Calculated properties

PdCu₄Si (space group C2/m)
functional: DFT-r2SCAN
elastic modulus c44: 86.5 GPa
elastic modulus c55: 57.5 GPa
elastic modulus c66: 52.5 GPa
elastic modulus c15: 25.5 GPa
elastic modulus c25: 15.1 GPa
elastic modulus c35: -56.0 GPa

BaSbF7 (space group P-1)
functional: DFT-r2SCAN
elastic modulus c45: 0.2 GPa
elastic modulus c46: 0.6 GPa
elastic modulus c56: 2.6 GPa

LiSnF5 (space group C2/c)
functional: DFT-r2SCAN
elastic modulus c44: 8.4 GPa
elastic modulus c55: 30.4 GPa
elastic modulus c66: 7.5 GPa
elastic modulus c15: 0.2 GPa
elastic modulus c25: 4.9 GPa
elastic modulus c35: -26.4 GPa

Al2GeTe4 (space group I-4)
functional: r2SCAN+rVV10
remark: elastically unstable
elastic modulus c16: 2.2 GPa

KMnCl₃ (space group Pnma)
functional: r2SCAN+U
elastic modulus c44: 16.6 GPa
elastic modulus c55: 15.6 GPa
elastic modulus c66: 18.9 GPa

ScZr₃F₁₅ (space group R3̄c)
functional: DFT-r2SCAN
elastic modulus c11: 155 GPa
elastic modulus c12: 55.0 GPa
elastic modulus c13: 76.6 GPa
elastic modulus c33: 193 GPa
elastic modulus c44: 91.8 GPa
elastic modulus c14: 41.1 GPa

LaAgP₄O₁₂ (space group P2₁/c)
functional: DFT-r2SCAN
elastic modulus c11: 111 GPa
elastic modulus c12: 32.6 GPa
elastic modulus c13: 36.7 GPa
elastic modulus c22: 88.9 GPa
elastic modulus c23: 17.3 GPa
elastic modulus c33: 85.7 GPa

CaLa2HfP4 (space group P2/m)
functional: DFT-r2SCAN
elastic modulus c44: 63.3 GPa
elastic modulus c55: 62.8 GPa
elastic modulus c66: 53.4 GPa
elastic modulus c15: -18.9 GPa
elastic modulus c25: 18.4 GPa
elastic modulus c35: -3.0 GPa

Ba₂RhPdIn₄ (space group Amm2)
functional: DFT-r2SCAN
elastic modulus c11: 83.2 GPa
elastic modulus c12: 54.8 GPa
elastic modulus c13: 28.3 GPa
elastic modulus c22: 96.1 GPa
elastic modulus c23: 33.4 GPa
elastic modulus c33: 41.7 GPa

La₂Rh₆Sb (space group C2/m)
functional: DFT-r2SCAN
elastic modulus c11: 230 GPa
elastic modulus c12: 115 GPa
elastic modulus c13: 109 GPa
elastic modulus c22: 227 GPa
elastic modulus c23: 101 GPa
elastic modulus c33: 195 GPa

La8CoSn2 (space group C2/m)
functional: DFT-r2SCAN
elastic modulus c44: 14.8 GPa
elastic modulus c55: 16.1 GPa
elastic modulus c66: 16.7 GPa
elastic modulus c15: -8.3 GPa
elastic modulus c25: 3.5 GPa
elastic modulus c35: -7.3 GPa

Ca₂AgCuF₈ (space group P1̄)
functional: DFT-r2SCAN
elastic modulus c44: 36.9 GPa
elastic modulus c55: 42.2 GPa
elastic modulus c66: 32.0 GPa
elastic modulus c14: -1.5 GPa
elastic modulus c15: -2.5 GPa
elastic modulus c16: -1.4 GPa